DFT results

Within HSE06 + SOC, YIrGe$_2$ (space group #71) is found to have a Seebeck coefficient S$_c$ of the undoped material at 300 K of -18 μV K⁻¹, a Seebeck coefficient S$_c$ of the undoped material at 600 K of -25 μV K⁻¹ and a Seebeck coefficient S$_c$ of the undoped material at 900 K of -29 μV K⁻¹.